* CsKLi2ZrSe4 [P2], -2% uniaxial strain along [100]: DFT-PBEsol softest optical mode frequency at q = 0 (negative if unstable) 28.75 cm-1, orientationally averaged electronic relative permittivity ε_r,∞ 4.275, long-wavelength index of refraction (isotropic average) 2.068
* Fr2NbSeBr5 [I4mm]: PET-MAD-S 1.6 (machine-learned potential) softest optical mode frequency at q = 0 (negative if unstable) -48.11 cm-1
* Cd2Si [Fm-3m]: DFT-r2SCAN softest optical mode frequency at q = 0 (negative if unstable) 101.2 cm-1
* Hf6CoSe2 [P-62m]: MACE-MPA-0 (machine-learned potential) softest optical mode frequency at q = 0 (negative if unstable) 67.33 cm-1
* GaPO2S2 [P1]: SevenNet-0 (machine-learned potential) softest optical mode frequency at q = 0 (negative if unstable) 93.45 cm-1
* C40 CrSi2 [P6222], -3% biaxial strain in the (0001) plane: DFT-r2SCAN softest optical mode frequency at q = 0 (negative if unstable) 214.2 cm-1
* AuAgCl6 [R-3]: DFT-PBEsol softest optical mode frequency at q = 0 (negative if unstable) 57.67 cm-1
* Li7O2Cl3 [I4/mmm]: vdW-DF3-opt1 softest optical mode frequency at q = 0 (negative if unstable) 107.8 cm-1
* MgLaGe2 [P4/mmm]: optPBE-vdW softest optical mode frequency at q = 0 (negative if unstable) 49.21 cm-1
* Mg2PtO4 [Cmmm]: SevenNet-l3i5 (machine-learned potential) softest optical mode frequency at q = 0 (negative if unstable) 126.8 cm-1
* CS2 [Pa-3]: HSE06+D3 softest optical mode frequency at q = 0 (negative if unstable) 31.13 cm-1
* TiSi [P4/mmm]: DFT-PBEsol softest optical mode frequency at q = 0 (negative if unstable) 229.7 cm-1